Calculated properties

Sr3RhCu3 in C2/m; r²SCAN; states at the Fermi level 0.39 per eV per atom